Calculated properties

Na2Fe2OSe2 (space group I4/mmm)
functional: r2SCAN
remark: without LO-TO splitting
highest optical phonon frequency at Γ: 448 cm⁻¹

Sr22Nb10O47 (space group P1)
functional: r2SCAN
volume: 15.5 A^3/atom

HfNiP (space group P6_3/mmc)
functional: r2SCAN
spectral reflectance R(λ) at 450 nm: 42 %
spectral reflectance R(λ) at 550 nm: 41 %
spectral reflectance R(λ) at 633 nm: 42 %
spectral reflectance R(λ) at 650 nm: 42 %

Sc6Cu7Zn16 (space group Fm-3m)
functional: r2SCAN
unscreened plasma energy of the conduction electrons: 2.48 eV
lowest plasmon excitation energy: 13.10 eV
plasmonic figure of merit −ε′/ε″ at 633 nm: 0.42
α_s (opaque sample): 34 %
fraction of daylight transmitted by a 10-nm-thick film: 30 %
mean imaginary part of the interband dielectric function from 800 to 2500 nm: 64

TiGeSi (space group Fdd2)
functional: PBEsol
crystallographic density D_x: 5.62 g cm⁻³
E_hull (compound itself excluded from the hull): 22 meV atom⁻¹
density of states at the Fermi level: 0.38 per eV per atom

CuHg2AlTe4 (space group Pmn21), holes
functional: r²SCAN + spin-orbit coupling
remark: The undoped crystal's own electrons and holes change the coefficient by 10 μV/K or more up to 10¹⁸ per cm³ at 600 K and up to 10¹⁹ at 900 K, and the second set's often at heavier doping and lower temperature too. Those values, of which some even have their sign reversed, hang on the gap, and on giving electrons and holes the same relaxation time. r2SCAN usually makes a gap too narrow. HSE06 gives these bands a gap of 0.80 eV
S (600 K, doping 1e+18 cm⁻³): 289 μV K⁻¹
S (600 K, doping 1e+19 cm⁻³): 343 μV K⁻¹
S (600 K, doping 1e+20 cm⁻³): 179 μV K⁻¹
S (600 K, doping 1e+21 cm⁻³): 53 μV K⁻¹

A15 V3Ge (space group Pm-3n), rhenium on the germanium site (Re_{Ge}), 1 out of 8
functional: PBEsol
DOS within ~0.4 eV of E_F: 1.128 states/eV per atom

Zn2SnS4 (space group I-42m), conduction-band electrons
functional: r²SCAN + spin-orbit coupling
maximum PF/τ at 300 K: 4.1 ×10¹⁰ W/(m K² s)
maximum PF/τ at 600 K: 13 ×10¹⁰ W/(m K² s)
maximum PF/τ at 900 K: 21 ×10¹⁰ W/(m K² s)

Co7(HPO4)4(PO4)2 (space group P-1)
functional: r²SCAN+U
average Bader charge of Co: 1.49 e
average Bader charge of H: 0.66 e
average Bader charge of P: 3.88 e
average Bader charge of O: -1.52 e

CeCo2Al8 (space group Pbam)
functional: r2SCAN
largest magnetic moment from the spin density integrated over an atomic sphere: 0.89 μ_B
energy of the most stable non-altermagnetic spin configuration with respect to the most stable altermagnetic one: -44 meV per magnetic atom

zinc-blende SiGe, phosphorus-vacancy pair (P_{Si}–V_{Si}), modeled as an ordered alloy
functional: r2SCAN
remark: P_Si–v_Si(-2) can rearrange into a lower defect; P_Si–v_Si can rearrange into a lower defect; P_Si(+1) can rearrange into a lower defect
E_b ((P_{Si}–V_{Si})⁻² from P_{Si}⁺¹ + V_{Si}⁻³, positive = bound): 0.98 eV

CaSn(CO3)2 (space group R-3)
functional: r2SCAN
electron density-of-states effective mass: 3.6 m_e
effective density of states in the conduction band at 300 K: 1.7e+20 cm⁻³
ΔE to next CB: 0.84 eV
effective hole mass: 4.6 m_e
hole DOS mass m_dh: 12 m_e
effective DOS N_v (T = 300 K): 1.1e+21 cm⁻³

LiLu2Ir (space group Fm-3m)
functional: r2SCAN
absorption cross section per unit volume of a small sphere in water from 400 to 700 nm: 18 μm²/μm³
absorption cross section per unit volume of a small sphere in water from 700 to 1350 nm: 9.3 μm²/μm³

diamond cubic silicon (space group Fd-3m), boron-lithium pair (B_{Si}–Li_{i})
functional: HSE06
remark: shallow levels aren't counted
only stable charge state: 0 e

(110)-oriented TiSn2O6 surface (space group P4_2/mnm)
functional: r2SCAN
valence band maximum below the vacuum level: 7.70 eV

BaAg2SnSe2S2 (space group C2)
functional: r²SCAN + spin-orbit coupling
remark: The undoped crystal's own electrons and holes change the coefficient by 10 μV/K or more up to 10¹⁸ per cm³ at 900 K, and the second set's often at heavier doping and lower temperature too. Those values hang on the gap, and on giving electrons and holes the same relaxation time. r2SCAN usually makes a gap too narrow. HSE06 gives these bands a gap of 1.10 eV
thermoelectric power of the undoped crystal at 300 K with density-of-states scattering: -455 μV K⁻¹
thermoelectric power of the undoped crystal at 600 K with density-of-states scattering: -239 μV K⁻¹
thermoelectric power of the undoped crystal at 900 K with density-of-states scattering: -134 μV K⁻¹

Zn3Ga2(SeO3)6 (space group P2_1/c)
functional: r2SCAN
E_form: -1.22 eV/atom

Ga2Si2O7 (space group C2/m)
functional: r2SCAN
remark: elastically unstable
C46: -54.8 GPa

YAlSe3 (space group Pm)
functional: r²SCAN+rVV10 shifted to the HSE06 gap
index of refraction at 589 nm along a principal axis tilted 25° from a: 2.49
589 nm refractive index for polarization 29° off the c-axis: 2.63
refractive index n along [010] at λ = 589 nm: 2.70

NF3·3HF (space group R-3)
functional: r²SCAN+rVV10
rigidity modulus: 5 GPa
elastic modulus: 12 GPa

FeN2F2 (space group C2/m)
functional: r²SCAN+rVV10
energy above the hull (EAH): 87 meV atom⁻¹
atomisation energy per atom: 4.62 eV/atom
crystallographic density D_x: 2.86 g cm⁻³

Sr2Pd3Al4Ge (space group P-4m2)
functional: r2SCAN
electric field gradient V_zz at Sr: -2.61 ×10²¹ V/m²
η_Q(Sr): 0.95
absolute value of the nuclear quadrupole coupling constant of strontium: 19.3 MHz
position of the highest-frequency peak in the strontium NQR spectrum: 2.97 MHz
electric field gradient V_zz at Ge: -11.9 ×10²¹ V/m²
η_Q(Ge): 0.00

Ag3VS4 (space group Pmn2_1), conduction-band electrons
functional: r²SCAN + spin-orbit coupling
remark: The undoped crystal's own electrons and holes change the coefficient by 10 μV/K or more up to 10¹⁸ per cm³ at 600 K and up to 10¹⁹ at 900 K, and the second set's often at heavier doping and lower temperature too. Those values, of which some even have their sign reversed, hang on the gap, and on giving electrons and holes the same relaxation time. r2SCAN usually makes a gap too narrow. HSE06 gives these bands a gap of 1.38 eV
maximum PF/τ at 300 K: 17 ×10¹⁰ W/(m K² s)
maximum PF/τ at 600 K: 23 ×10¹⁰ W/(m K² s)
maximum PF/τ at 900 K: 24 ×10¹⁰ W/(m K² s)

CsNaS (space group P4/nmm)
functional: r²SCAN+rVV10
electron band mass: 0.68 m_e